Computed values

Within phonons alone in PBEsol, at 300 K, Pt$_{4}$Be$_{3}$ in P4/mmm, #123 is found to have a mean free path of electrons at 300 K of 30.5 nm. Within phonons alone in PBEsol, at 300 K, YPt$_{2}$ in Cmcm, #63 is found to have a mean free path of electrons at 300 K of 12.0 nm. Within phonons alone in PBEsol, at 300 K, SrPd$_{3}$In$_{2}$ in P6mm, #183 is found to have a mean free path of electrons at 300 K of 23.6 nm. GaHf$_{2}$GeTe$_{2}$ in P-4m2, #115 was studied in phonons alone in PBEsol, at 300 K, where its mean free path of electrons at 300 K equals 15.3 nm. Within phonons alone in PBEsol, at 300 K, Mg$_{5}$In in P-3m1, #164 is found to have a mean free path of electrons at 300 K of 18.0 nm. Within phonons alone in PBEsol, at 300 K, Li$_{3}$PdH$_{3}$ in P4/mmm, #123 is found to have a mean free path of electrons at 300 K of 30.7 nm. Within phonons alone in PBEsol, at 300 K, YAl$_{2}$Si$_{2}$ in P-3m1, #164 is found to have a mean free path of electrons at 300 K of 12.4 nm. Within phonons alone in PBEsol, at 300 K, NaAgSb in P4/nmm, #129 is found to have a mean free path of electrons at 300 K of 8.6 nm. Zr$_{3}$N in P6$_{3}$22, #182 was studied in phonons alone in PBEsol, at 300 K, where its mean free path of electrons at 300 K equals 6.0 nm. LiPtH2 in R-3m was studied in phonons alone in PBEsol, at 300 K, where its mean free path of electrons at 300 K equals 31.6 nm. Y3SnC in Pm-3m was studied in phonons alone in r2SCAN, at 300 K, where its mean free path of electrons at 300 K equals 7.0 nm. ScNiAsH in P4/nmm, #129 was studied in phonons alone in PBEsol, at 300 K, where its mean free path of electrons at 300 K equals 6.1 nm. Within phonons alone in PBEsol, at 300 K, Hf$_{3}$Zr$_{3}$PdBi$_{2}$ in P-62m, #189 is found to have a mean free path of electrons at 300 K of 4.2 nm. CaAl2Ge2 in P-3m1 was studied in phonons alone in PBEsol, at 300 K, where its mean free path of electrons at 300 K equals 13.7 nm. Within phonons alone in PBEsol, at 300 K, 1T-HfTe$_{2}$ in P-3m1, #164 is found to have a mean free path of electrons at 300 K of 6.9 nm. Within phonons alone in PBEsol, at 300 K, C15 LuAl$_{2}$ is found to have a mean free path of electrons at 300 K of 6.8 nm. SrNiPF in P4/nmm was studied in phonons alone in PBEsol, at 300 K, where its mean free path of electrons at 300 K equals 3.6 nm. Within phonons alone in PBEsol, at 300 K, PdTe$_{2}$ in P-3m1, #164 is found to have a mean free path of electrons at 300 K of 8.3 nm. TcRh in R-3m, #166 was studied in phonons alone in PBEsol, at 300 K, where its mean free path of electrons at 300 K equals 4.1 nm. ScVB$_{4}$ in Immm, #71 was studied in phonons alone in PBEsol, at 300 K, where its mean free path of electrons at 300 K equals 27.3 nm. CoNiP in P4/nmm was studied in phonons alone in PBEsol, at 300 K, where its mean free path of electrons at 300 K equals 8.9 nm. Within phonons alone in PBEsol, at 300 K, Zr$_{2}$BI$_{2}$ in P-3m1, #164 is found to have a mean free path of electrons at 300 K of 7.1 nm. Ca$_{2}$MgCu$_{2}$ in Immm, #71 was studied in phonons alone in PBEsol, at 300 K, where its mean free path of electrons at 300 K equals 10.9 nm. Within phonons alone in PBEsol, at 300 K, YThB$_{2}$N$_{2}$ in Amm2, #38 is found to have a mean free path of electrons at 300 K of 18.9 nm.